Calculated properties

We ran DFT-r2SCAN on Sc4IrAl12 (Im-3m) and found that its Fermi-level DOS projected onto Sc 3d orbitals (per eV per Sc atom) is 0.51, its Fermi-level DOS projected onto Ir 5d orbitals (per eV per Ir atom) is 0.19 and its Fermi-level DOS projected onto Al 3p orbitals (per eV per Al atom) is 0.17.
When V₂AuGa (P4/mmm) is calculated with DFT-r2SCAN, the Fermi-level DOS projected onto V 3d orbitals (per eV per V atom) is 0.49, the Fermi-level DOS projected onto Au 5d orbitals (per eV per Au atom) is 0.090, the Fermi-level DOS projected onto Ga 4s orbitals (per eV per Ga atom) is 0.009 and the Fermi-level DOS projected onto Ga 4p orbitals (per eV per Ga atom) is 0.18.
We ran DFT-r2SCAN on FeCuSb (P4/nmm) and found that its Fermi-level DOS projected onto Fe 3d orbitals (per eV per Fe atom) is 0.52, its Fermi-level DOS projected onto Cu 3d orbitals (per eV per Cu atom) is 0.13, its Fermi-level DOS projected onto Sb 5s orbitals (per eV per Sb atom) is 0.041 and its Fermi-level DOS projected onto Sb 5p orbitals (per eV per Sb atom) is 0.34.
When NiIr₂ (I4/mmm) is calculated with DFT-r2SCAN, the Fermi-level DOS projected onto Ni 3d orbitals (per eV per Ni atom) is 0.97 and the Fermi-level DOS projected onto Ir 5d orbitals (per eV per Ir atom) is 0.92.
When Zr₃C₂Sb (P6₃/mmc) is calculated with DFT-r2SCAN, the Fermi-level DOS projected onto Zr 4d orbitals (per eV per Zr atom) is 0.43, the Fermi-level DOS projected onto C 2p orbitals (per eV per C atom) is 0.084, the Fermi-level DOS projected onto Sb 5s orbitals (per eV per Sb atom) is 0.022 and the Fermi-level DOS projected onto Sb 5p orbitals (per eV per Sb atom) is 0.59.
We ran DFT-r2SCAN on ScBe5 (P6/mmm) and found that its Fermi-level DOS projected onto Sc 3d orbitals (per eV per Sc atom) is 0.54.
When Sc₈C₃O₄N (R3̄m) is calculated with DFT-r2SCAN, the Fermi-level DOS projected onto Sc 3d orbitals (per eV per Sc atom) is 0.22, the Fermi-level DOS projected onto C 2p orbitals (per eV per C atom) is 0.040, the Fermi-level DOS projected onto O 2p orbitals (per eV per O atom) is 0.022 and the Fermi-level DOS projected onto N 2p orbitals (per eV per N atom) is 0.021.
When La₃Ni₂Pt₂Ge₄ (Immm) is calculated with DFT-r2SCAN, the Fermi-level DOS projected onto La 5d orbitals (per eV per La atom) is 0.87, the Fermi-level DOS projected onto La 4f orbitals (per eV per La atom) is 0.10, the Fermi-level DOS projected onto Ni 3d orbitals (per eV per Ni atom) is 0.80, the Fermi-level DOS projected onto Pt 5d orbitals (per eV per Pt atom) is 0.32, the Fermi-level DOS projected onto Ge 4s orbitals (per eV per Ge atom) is 0.029 and the Fermi-level DOS projected onto Ge 4p orbitals (per eV per Ge atom) is 0.58.
When LaNiAl₂ (Cmcm) is calculated with DFT-r2SCAN, the Fermi-level DOS projected onto La 5d orbitals (per eV per La atom) is 0.79, the Fermi-level DOS projected onto La 4f orbitals (per eV per La atom) is 0.067, the Fermi-level DOS projected onto Ni 3d orbitals (per eV per Ni atom) is 0.30 and the Fermi-level DOS projected onto Al 3p orbitals (per eV per Al atom) is 0.34.
We ran DFT-r2SCAN on V₂Rh₃In (P4/mmm) and found that its Fermi-level DOS projected onto V 3d orbitals (per eV per V atom) is 1.05, its Fermi-level DOS projected onto Rh 4d orbitals (per eV per Rh atom) is 0.37, its Fermi-level DOS projected onto In 5s orbitals (per eV per In atom) is 0.028 and its Fermi-level DOS projected onto In 5p orbitals (per eV per In atom) is 0.11.
When VMnGa (P6₃/mmc) is calculated with DFT-r2SCAN, the Fermi-level DOS projected onto V 3d orbitals (per eV per V atom) is 0.95, the Fermi-level DOS projected onto Mn 3d orbitals (per eV per Mn atom) is 0.41, the Fermi-level DOS projected onto Ga 4s orbitals (per eV per Ga atom) is 0.026 and the Fermi-level DOS projected onto Ga 4p orbitals (per eV per Ga atom) is 0.22.
We ran DFT-r2SCAN on Ca₂Pd (I4/mcm) and found that its Fermi-level DOS projected onto Ca 3d orbitals (per eV per Ca atom) is 0.46 and its Fermi-level DOS projected onto Pd 4d orbitals (per eV per Pd atom) is 0.094.